LaZnPO (space group R-3m) by DFT-r2SCAN => E_hull 0.0 meV/atom, cohesive energy 5.00 eV atom⁻¹, ρ 5.64 g/cm^3
Pa₂GeS₆ (space group Pnnm, no. 58) by r2SCAN+rVV10 => E_hull 93 meV/atom, cohesive energy 5.38 eV atom⁻¹, ρ 5.28 g/cm^3, formation energy E_f calculated with spin–orbit coupling (SOC) -1.368 eV atom⁻¹
Li10Zn3Ge4O16 (space group P1) by DFT-r2SCAN => E_hull 14 meV/atom, cohesive energy 4.52 eV atom⁻¹, ρ 3.82 g/cm^3
ordered Rb₁.₅K₀.₅MoO₄ (space group P3̄m1, no. 164) by DFT-r2SCAN => E_hull 7 meV/atom, cohesive energy 4.92 eV atom⁻¹, ρ 3.65 g/cm^3
NiRuF₆ (space group R3̄, no. 148) by r2SCAN+U => E_hull 0.0 meV/atom, ρ 4.70 g/cm^3
RbPuO₃ (space group Pm3̄m, no. 221) by DFT-r2SCAN => E_hull 41 meV/atom, cohesive energy 5.26 eV atom⁻¹, ρ 7.95 g/cm^3
Rb₃Dy₂TmTe₆ (space group C2/m, no. 12) by r2SCAN+rVV10 (remark: 4f levels left out) => E_hull 0.0 meV/atom, ρ 5.78 g/cm^3
VO2 (space group P1) by r2SCAN+U => E_hull 33 meV/atom, ρ 4.52 g/cm^3 [experiment: VO2 (monoclinic, P21/c): density 4.65 g/cm³ (X-ray density)]
Rb₃BiPu₃Se₈ (space group C2/m, no. 12) by r2SCAN+rVV10 => E_hull 11 meV/atom, cohesive energy 4.05 eV atom⁻¹, ρ 6.10 g/cm^3, formation energy E_f calculated with spin–orbit coupling (SOC) -1.510 eV atom⁻¹
FrVOF₃ (space group Pbam, no. 55) by r2SCAN+U => E_hull 0.0 meV/atom, ρ 5.37 g/cm^3, formation energy E_f calculated with spin–orbit coupling (SOC) -2.976 eV atom⁻¹
Na₄Pt₃O₈ (space group R3̄m, no. 166) by DFT-r2SCAN => E_hull 42 meV/atom, cohesive energy 4.09 eV atom⁻¹, ρ 7.07 g/cm^3, formation energy E_f calculated with spin–orbit coupling (SOC) -1.170 eV atom⁻¹
CsLiTeI₆ (space group P312, no. 149) by r2SCAN+rVV10 => E_hull 88 meV/atom, cohesive energy 2.25 eV atom⁻¹, ρ 4.03 g/cm^3, formation energy E_f calculated with spin–orbit coupling (SOC) -0.729 eV atom⁻¹
MgH₄C₄O₆ (space group C2/c, no. 15) by DFT-r2SCAN => E_hull 137 meV/atom, cohesive energy 5.06 eV atom⁻¹, ρ 2.01 g/cm^3
Rb₃Sm₃ZrSe₈ (space group R3̄m, no. 166) by r2SCAN+rVV10 (remark: 4f levels left out) => E_hull 13 meV/atom, ρ 4.91 g/cm^3
C24H48N2O2 (space group P-1) by r2SCAN+rVV10 => E_hull 99 meV/atom, cohesive energy 4.30 eV atom⁻¹, ρ 1.19 g/cm^3
wurtzite CdSe (space group P63mc) by r2SCAN+rVV10 => E_hull 0.0 meV/atom, cohesive energy 2.74 eV atom⁻¹, ρ 5.59 g/cm^3 [experiment: cohesive energy 2.46 eV per atom (Born-Haber cycle), density 5.74 g/cm³ (300 K)]
chalcopyrite copper iron sulfide by DFT-r2SCAN => E_hull 0.0 meV/atom, cohesive energy 4.16 eV atom⁻¹, ρ 4.23 g/cm^3 [experiment: density 4.19 g/cm³ (chalcopyrite, typical value for natural mineral)]
Sr3Cu2Fe2O5Se2 (space group I4/mmm) by DFT-r2SCAN => E_hull 0.0 meV/atom, cohesive energy 4.91 eV atom⁻¹, ρ 5.82 g/cm^3
α-strontium cyanamide by DFT-r2SCAN => E_hull 0.0 meV/atom, cohesive energy 5.73 eV atom⁻¹, ρ 3.18 g/cm^3
CsKTiSe₃ (space group C2/m, no. 12) by r2SCAN+rVV10 => E_hull 14 meV/atom, cohesive energy 3.92 eV atom⁻¹, ρ 3.68 g/cm^3
BiAlF₆ (space group R3̄, no. 148) by DFT-r2SCAN => E_hull 52 meV/atom, cohesive energy 4.58 eV atom⁻¹, ρ 5.25 g/cm^3, formation energy E_f calculated with spin–orbit coupling (SOC) -3.110 eV atom⁻¹
BaEr₂Te₄ (space group Pnma, no. 62) by r2SCAN+rVV10 (remark: 4f levels left out) => E_hull 0.0 meV/atom, ρ 6.75 g/cm^3, formation energy E_f calculated with spin–orbit coupling (SOC) -1.806 eV atom⁻¹
Rb3UF8 (space group I4/mmm) by r2SCAN+U => E_hull 0.0 meV/atom, ρ 4.65 g/cm^3
Tl2HfI4Cl2 (space group C2/m) by r2SCAN+rVV10 => E_hull 7 meV/atom, cohesive energy 3.43 eV atom⁻¹, ρ 6.21 g/cm^3, formation energy E_f calculated with spin–orbit coupling (SOC) -1.177 eV atom⁻¹
MgPtF₆ (space group C2/m, no. 12) by r2SCAN+rVV10 => E_hull 51 meV/atom, cohesive energy 4.05 eV atom⁻¹, ρ 5.68 g/cm^3, formation energy E_f calculated with spin–orbit coupling (SOC) -2.414 eV atom⁻¹
Li2PbGeS4 (space group I-42m) by DFT-r2SCAN => E_hull 0.0 meV/atom, cohesive energy 3.66 eV atom⁻¹, ρ 4.18 g/cm^3, formation energy E_f calculated with spin–orbit coupling (SOC) -0.918 eV atom⁻¹ [experiment: density 4.244 g/cm³ (tetragonal, 173 K, calculated from X-ray cell)]
LiSrScS3 (space group P21/m) by DFT-r2SCAN => E_hull 64 meV/atom, cohesive energy 4.82 eV atom⁻¹, ρ 3.08 g/cm^3
C₃H₄F₃NO (space group P2₁/c, no. 14) by r2SCAN+rVV10 => E_hull 203 meV/atom, cohesive energy 4.47 eV atom⁻¹, ρ 1.79 g/cm^3
CaAgSeF (space group P4/nmm, no. 129) by DFT-r2SCAN => E_hull 21 meV/atom, cohesive energy 4.29 eV atom⁻¹, ρ 5.56 g/cm^3
AuV2O6 (space group Ibam) by r2SCAN+U => E_hull 107 meV/atom, ρ 4.92 g/cm^3, formation energy E_f calculated with spin–orbit coupling (SOC) -1.726 eV atom⁻¹
ordered K₀.₂₅Li₀.₇₅PaS₃ (space group Im3̄, no. 204) by DFT-r2SCAN => E_hull 54 meV/atom, cohesive energy 5.02 eV atom⁻¹, ρ 4.67 g/cm^3, formation energy E_f calculated with spin–orbit coupling (SOC) -1.708 eV atom⁻¹
NaGeP (space group R3m) by r2SCAN+rVV10 => E_hull 0.0 meV/atom, cohesive energy 3.28 eV atom⁻¹, ρ 3.28 g/cm^3